Calculated properties

| compound | symmetry | functional | result |
|---|---|---|---|
| PtRhCu6 | P-6m2 | MACE-MPA-0 (machine-learned potential) | single-crystal elastic constant C44 40.39 GPa; polycrystalline Poisson's ratio ν (Hill average) 0.359; polycrystalline longitudinal sound velocity 4.427 km s⁻¹; speed of sound (shear waves, polycrystal) 2.077 km s⁻¹; elastic-constant Debye temperature T$_D$ 297.6 K |
| B2 ZrRu | Pm-3m | DFT (LDA) | single-crystal elastic constant C44 67.19 GPa; polycrystalline Poisson's ratio ν (Hill average) 0.323; polycrystalline longitudinal sound velocity 5.752 km s⁻¹; speed of sound (shear waves, polycrystal) 2.945 km s⁻¹; elastic-constant Debye temperature T$_D$ 386.2 K |
| Nb4CN3 | P4/mmm | PET-OMAD-S (machine-learned potential) | single-crystal elastic constant C44 108.8 GPa; polycrystalline Poisson's ratio ν (Hill average) 0.288; polycrystalline longitudinal sound velocity 7.799 km s⁻¹; speed of sound (shear waves, polycrystal) 4.252 km s⁻¹; elastic-constant Debye temperature T$_D$ 642.1 K |
| MoTa$_2$C$_3$ (molybdenum tantalum carbide) | P$\bar{3}$m1, trigonal | PET-OMat-S (machine-learned potential) | single-crystal elastic constant C44 214.2 GPa; polycrystalline Poisson's ratio ν (Hill average) 0.272; polycrystalline longitudinal sound velocity 6.583 km s⁻¹; speed of sound (shear waves, polycrystal) 3.684 km s⁻¹; elastic-constant Debye temperature T$_D$ 549.5 K |
| Ta$_2$MoN$_3$ (tantalum molybdenum nitride) | P$\bar{6}$m2, hexagonal | PET-OMAD-S (machine-learned potential) | single-crystal elastic constant C44 169.3 GPa; polycrystalline Poisson's ratio ν (Hill average) 0.264; polycrystalline longitudinal sound velocity 6.540 km s⁻¹; speed of sound (shear waves, polycrystal) 3.706 km s⁻¹; elastic-constant Debye temperature T$_D$ 562.3 K |
| In$_3$P$_2$As | P3m1, trigonal | DFT-PBEsol | single-crystal elastic constant C44 26.46 GPa; polycrystalline Poisson's ratio ν (Hill average) 0.292; theoretical Vickers hardness (H$_v$, empirical model) 4.585 GPa; polycrystalline longitudinal sound velocity 4.518 km s⁻¹; speed of sound (shear waves, polycrystal) 2.449 km s⁻¹; elastic-constant Debye temperature T$_D$ 273.5 K |
| VWCP | R3m, rhombohedral | PET-MAD-S 1.6 (machine-learned potential) | single-crystal elastic constant C44 116.1 GPa; polycrystalline Poisson's ratio ν (Hill average) 0.312; polycrystalline longitudinal sound velocity 6.326 km s⁻¹; speed of sound (shear waves, polycrystal) 3.308 km s⁻¹; elastic-constant Debye temperature T$_D$ 481.2 K |
| Li$_2$GeN$_2$ | I4/mmm, tetragonal | PET-MAD-S 1.6 (machine-learned potential) | single-crystal elastic constant C44 5.70 GPa; polycrystalline Poisson's ratio ν (Hill average) 0.338 |